DFT results

According to r²SCAN, AgScW2O8 (silver scandium tungsten oxide) (space group C2/c, monoclinic) has a bulk modulus of 128 GPa.

According to r²SCAN, TaTc intermetallic (space group Pm-3m, cubic) has a bulk modulus of 274 GPa.

At the r²SCAN level, LN (space group C2/c, monoclinic) shows a bulk modulus of 77 GPa. In the lab, LiNbO3 (R3c) shows a bulk modulus of 112 GPa.

At the r²SCAN+rVV10 level, GeSe3TeZr (space group Cmc2_1, orthorhombic) shows a bulk modulus of 29 GPa.

At the r²SCAN+rVV10 level, Zr5P2Te4 (space group R-3m) shows a bulk modulus of 62 GPa.

At the r²SCAN level, Sc5Ag4In intermetallic (space group P4/mmm, tetragonal) shows a bulk modulus of 86 GPa.

According to r²SCAN+rVV10, C10H22Br2N2 (space group C2/c) has a bulk modulus of 13 GPa.

According to r²SCAN, LYB (space group P2_1/c, monoclinic) has a bulk modulus of 84 GPa.

At the r²SCAN+U level, CrSn2O5 (chromium tin oxide) (space group P-1, triclinic) shows a bulk modulus of 156 GPa.

At the r²SCAN level, LiCoTe (space group F-43m) shows a bulk modulus of 47 GPa.

According to r²SCAN, Pa2Co6C (protactinium cobalt carbide) (space group Fm-3m, cubic) has a bulk modulus of 208 GPa.

According to r²SCAN, Zr3ZnIn2 (space group P4/mmm) has a bulk modulus of 104 GPa.

According to r²SCAN+U, CaCu2O4 (space group I41/a) has a bulk modulus of 131 GPa.

At the r²SCAN+rVV10 level, pre-perovskite lead titanium oxide shows a bulk modulus of 73 GPa. As measured, PbTiO3 (tetragonal perovskite, P4mm) has a bulk modulus of 82.4 GPa (Birch-Murnaghan fit, K0' assumed 4.0, X-ray diffraction compression).

According to r²SCAN, Mg2HgF6 (magnesium mercury fluoride) (space group P-31m, trigonal) has a bulk modulus of 86 GPa.

At the r²SCAN level, Sn4WO11 (space group P-1) shows a bulk modulus of 163 GPa.

According to r²SCAN, Gd2Cr2C3 (space group C2/m) has a bulk modulus of 146 GPa.

According to r²SCAN, YTiIr2Al intermetallic (space group I-4m2, tetragonal) has a bulk modulus of 154 GPa.

According to PET-OMat-S (machine-learned potential), Zr2NiAs2 (zirconium nickel arsenide) (space group P6_3/mmc, hexagonal) has a bulk modulus of 128 GPa.

According to r²SCAN, La6YMg5 intermetallic (space group Cmmm, orthorhombic) has a bulk modulus of 33 GPa.

At the r²SCAN+rVV10 level, La4Se2SiTe (space group P2/m, monoclinic) shows a bulk modulus of 66 GPa.

At the r²SCAN level, As2Sc3Te (space group I4/mmm, tetragonal) shows a bulk modulus of 82 GPa.

At the r²SCAN+rVV10 level, BaLa2Se3 (barium lanthanum selenide) (space group P-3m1, trigonal) shows a bulk modulus of 62 GPa.

At the r²SCAN level, Rb2SrTa2O7 (rubidium strontium tantalum oxide) (space group I4/mmm, tetragonal) shows a bulk modulus of 97 GPa.